Sb₂As (space group C2/m) | r2SCAN+rVV10 | permittivity at 633 nm (ε1): -30 | permittivity at 633 nm (ε2): 20
Co₄ZnIn₃ (space group P4/mmm) | PET-OMat-S (machine-learned potential) | bulk modulus: 131 GPa
Ga₂S₂Se (space group Cc), (001)-plane biaxial strain: -1% | DFT-r2SCAN | lowest optical phonon at the zone centre (negative if imaginary): 65.20 cm⁻¹
P-4m2 CdZnTe2(112) [zincblende (110)] on P-3m1 MgI2(0001) | r2SCAN+rVV10 with HSE06 band edges | valence offset (film less substrate): 1.44 eV | conduction offset (film less substrate): -1.17 eV
half-Heusler HfCoSb (space group F-43m) | DFT-r2SCAN | formation energy: -0.7 eV per atom
Tm₂Co₇B₃ (space group P6/mmm) | DFT-r2SCAN | energy above hull: 23 meV/atom | density: 9.62 g/cm³ | net moment without 4f moments: 5.69 μB per formula unit
Ba2Sm2Fe4O11 (space group Cmmm) | r2SCAN+U | electrons per atom (filled shells, Ba 5p): 5.9 | band centre from the valence band top (filled shells, Ba 5p): -11.38 eV | electrons per atom (filled shells, Sm 5d): 1.2 | band centre from the valence band top (filled shells, Sm 5d): -3.06 eV | electrons per atom (filled shells, Fe 3d): 5.7 | band centre from the valence band top (filled shells, Fe 3d): -5.51 eV
Mo₃Si₄ (space group I4/mmm) | DFT-r2SCAN | elastic constant (C11): 381 GPa | elastic constant (C12): 144 GPa | elastic constant (C13): 134 GPa | elastic constant (C33): 467 GPa | elastic constant (C44): 212 GPa | elastic constant (C66): 210 GPa
ScRhNiZn (space group F-43m), Fe substitutional on Ni (Fe_{Ni}), 1 out of 8 | DFT-PBEsol | density of states within about 0.4 eV of the Fermi level: 0.452 states/eV per atom
CaLa₂FeO₆ (space group P-1) | r2SCAN+U | Neel temperature: 3.7 K | mean field temperature: 5.3 K | Curie Weiss temperature: -3.7 K | magnon bandwidth: 1.7 meV | fastest magnon speed: 0.86 km/s | slowest magnon speed: 0.26 km/s
laitakarite (Bi₄Se₃), (0001)-plane biaxial strain: +3% | SevenNet-0+D3(BJ) (machine-learned potential) | lowest optical phonon at the zone centre (negative if imaginary): 34.49 cm⁻¹
rhodium silicide/germanium (111) Schottky junction | r2SCAN with HSE06 band edges | electron barrier: 0.73 eV | hole barrier: -0.08 eV
Pd₁₂Au₃Sn (space group P4/mmm) | DFT-r2SCAN | electrons per atom (filled shells, Pd 4d): 9.3 | band centre from the Fermi level (filled shells, Pd 4d): -2.36 eV | electrons per atom (filled shells, Au 5d): 9.7 | band centre from the Fermi level (filled shells, Au 5d): -3.99 eV | electrons per atom (filled shells, Sn 5s): 1.3 | band centre from the Fermi level (filled shells, Sn 5s): -8.17 eV
Na₂TiOS₂ (space group P2₁/c) | DFT-r2SCAN | electronic permittivity: 3.89 | ionic permittivity: 3.95 | refractive index: 1.97 | birefringence: 0.130 | reflectance below the gap: 0.107 | electronic polarisability: 14.4 Å³ per formula unit
AlB2-type uranium disilicide | DFT-r2SCAN | field gradient Vzz (Si): -2.58 ×10²¹ V/m² | field gradient's asymmetry (Si): 0.15
V₆Mo₃Ru (space group P2₁/m) | DFT-r2SCAN | formation energy: -0.2 eV per atom
KBa₂PtO₆ (space group P4/mmm) | DFT-PBEsol | volume: 15 Å³ per atom
Mg₃P₂ (magnesium phosphide) (space group Ia-3) | r2SCAN with spin–orbit coupling | valence split off energy: 0.051 eV | valence spin splitting: 0.00 meV | valence spin splitting coefficient α: 0.00 eV Å | conduction spin splitting: 0.00 meV | conduction spin splitting coefficient α: 0.00 eV Å
La₆Ag₅Al (space group Cmmm) | DFT-r2SCAN | field gradient Vzz (Al): -0.63 ×10²¹ V/m² | field gradient's asymmetry (Al): 0.91 | quadrupole coupling size (Al): 2.22 MHz | highest NQR line (Al): 0.596 MHz
Au₃ScO₆ (space group P-1) | r2SCAN with spin–orbit coupling (remark: The undoped crystal's own electrons and holes change the coefficient by 10 μV/K or more up to 10¹⁸ per cm³ at 900 K, and the second set's often at heavier doping and lower temperature too. Those values hang on the gap, and on giving electrons and holes the same relaxation time. r2SCAN usually makes a gap too narrow. HSE06 gives these bands a gap of 2.52 eV) | undoped Seebeck coefficient (best conducting, 600 K): -457 μV/K | undoped Seebeck coefficient (best conducting, 900 K): -349 μV/K | undoped Seebeck coefficient (second, 600 K): 224 μV/K | undoped Seebeck coefficient (second, 900 K): 108 μV/K | undoped Seebeck coefficient (third, 600 K): 840 μV/K | undoped Seebeck coefficient (third, 900 K): 566 μV/K
V₂CrNi (space group P4/mmm) | DFT-r2SCAN | states at the Fermi level per eV per atom of its element (V 3d): 0.57 | states at the Fermi level per eV per atom of its element (Cr 3d): 0.32 | states at the Fermi level per eV per atom of its element (Ni 3d): 0.48
TiSbS₃ (space group Pnma) | r2SCAN+rVV10 | site moments (Ti): 0.70 μB
AuCl₃ (gold(III) chloride) (space group P2₁/c), at 2 GPa | HSE06+D3 | theoretical smallest direct gap: 2.525 eV
Ba2Bi2O2S3 (space group C2/m), electrons | r2SCAN with spin–orbit coupling | highest power factor over relaxation time (300 K): 18 ×10¹⁰ W/(m K² s) | highest power factor over relaxation time (600 K): 29 ×10¹⁰ W/(m K² s) | highest power factor over relaxation time (900 K): 35 ×10¹⁰ W/(m K² s)
Y₅Mg₄Ru (space group P4/mmm) | DFT-r2SCAN | mean Bader charge (Y): 1.11 e | mean Bader charge (Mg): -0.78 e | mean Bader charge (Ru): -2.41 e
FeSi-type OsSi (space group P213) | DFT-r2SCAN | bulk over shear modulus: 2.54 | longitudinal sound speed: 5.04 km/s | transverse sound speed: 2.56 km/s | mean sound speed: 2.87 km/s | Debye temperature: 359 K | minimum lattice thermal conductivity: 1.0 W/(m K)
Y₂AuSb₄ (space group P-4m2) | r2SCAN+rVV10 | formation energy: -0.8 eV per atom
V₅Fe₆Al (space group Immm) | DFT-r2SCAN | electrons per atom (filled shells, V 3d): 3.9 | band centre from the Fermi level (filled shells, V 3d): -2.45 eV | electrons per atom (filled shells, Fe 3d): 6.8 | band centre from the Fermi level (filled shells, Fe 3d): -2.82 eV | electrons per atom (filled shells, Al 3p): 2.8 | band centre from the Fermi level (filled shells, Al 3p): -3.52 eV
Ca2Ag3RuO6 (space group C2/m) | DFT-r2SCAN | distance to the next valence band of its spin: 0.01 eV
La₃Rh₄Ge₂ (space group C2/m) | DFT-r2SCAN | field gradient Vzz (Ge): 6.05 ×10²¹ V/m² | field gradient's asymmetry (Ge): 0.16 | quadrupole coupling size (Ge): 28.7 MHz | highest NQR line (Ge): 4.77 MHz
Sc₅Co₄Ni (space group P4/mmm) | DFT-PBEsol | net magnetic moment: 0.0 μB per atom
Be2GeSiAs4 (space group I-4), As vacancy, in the growth that favours it most | r2SCAN with HSE06 band edges | formation energy with Fermi level at valence band top (charge +1): 2.28 eV | formation energy with Fermi level at valence band top (charge 0): 2.58 eV | formation energy with Fermi level at valence band top (charge -1): 3.47 eV